compound & symmetry & case & functional & remark & result \\
\hline
Ta10MoW & C2/m & - & EAM (force field) & - & lowest optical phonon at the zone centre (negative if imaginary) 71.98 cm⁻¹ \\
BaTiO3(100) (Amm2)/GaAs(100) (F-43m) stack, coincidence cell 2 & - & - & r²SCAN+rVV10 with HSE06 band edges & - & valence offset (film less substrate) -2.78 eV; conduction offset (film less substrate) -0.572 eV \\
CeY2Pb7 & Cmmm, #65 & - & DFT-r2SCAN & - & states at Fermi level with spin-orbit coupling 0.52 per eV per atom \\
YCu2Ga & P63/mmc, #194 & - & DFT-r2SCAN & - & reflectance (450 nm) 40 %; reflectance (550 nm) 49 %; reflectance (633 nm) 42 %; reflectance (650 nm) 38 % \\
La2Ag3GaAl4 & P-4m2, #115 & - & DFT-r2SCAN & - & bulk modulus 82 GPa \\
LaSbO4 & P21/c, #14 & holes & r²SCAN + SOC & - & Seebeck coefficient at 600 K (doping 1e+18 per cm³) 761 μV/K; Seebeck coefficient at 600 K (doping 1e+19 per cm³) 562 μV/K; Seebeck coefficient at 600 K (doping 1e+20 per cm³) 367 μV/K; Seebeck coefficient at 600 K (doping 1e+21 per cm³) 189 μV/K \\
Ni2(PO4)F & P21/c, #14 & - & DFT-r2SCAN & - & volume 11.6 Å³/atom \\
Pd2Te & P63/mmc, #194 & - & PET-MAD-S 1.6 (machine-learned potential) & - & formation energy -0.23 eV/atom \\
MgHfIr2 & Fm-3m, #225 & - & DFT-r2SCAN & - & absorption of a small sphere in water (400 to 700 nm) 19 μm²/μm³; absorption of a small sphere in water (700 to 1350 nm) 3.3 μm²/μm³ \\
vacancy-ordered double perovskite Cs2TeBr6(111) surface & - & outermost layer CsBr3, subsurface Te & r²SCAN+rVV10 & - & surface energy 0.15 J/m2 \\
NiP2Se6 & C2, #5 & - & r²SCAN + SOC & The undoped crystal's own electrons and holes change the coefficient by 10 μV/K or more up to 10¹⁸ per cm³ at 300 K, up to 10²⁰ at 600 K and up to 10²¹ at 900 K, and the second set's often at heavier doping and lower temperature too. Those values, of which some even have their sign reversed, hang on the gap, and on giving electrons and holes the same relaxation time. r2SCAN usually makes a gap too narrow. HSE06 gives these bands a gap of 0.56 eV & undoped Seebeck coefficient (300 K) 111 μV/K; undoped Seebeck coefficient (600 K) 2 μV/K; undoped Seebeck coefficient (900 K) -31 μV/K \\
ordered CuGaSe1.5S0.5 & C2, #5 & - & DFT-HSE06 & - & volume 21.3 Å³/atom \\
YZrF6 & Fm-3m, #225 & under uniaxial strain of +1% in the [110] direction & DFT-HSE06 & - & lowest optical phonon at the zone centre (negative if imaginary) -195.1 cm⁻¹ \\
Rh2GeAs & Pmn21, #31 & - & DFT-r2SCAN & - & resistivity times mean free path along worst axis 61.4 ×10⁻¹⁶ Ω m² \\
YTi2Al20 & Fd-3m, #227 & - & DFT-r2SCAN & - & interband ε2 (3 eV) 17; interband ε2 (5 eV) 7.3 \\
CaIn2As2 & P63/mmc, #194 & - & r²SCAN+rVV10 and r²SCAN & - & electron Frohlich coupling 0.167; electron polaron binding 4.7 meV; electron polaron mass 0.058 m_e; hole Frohlich coupling 0.291; hole polaron binding 8.3 meV; mean longitudinal polar phonon 28 meV \\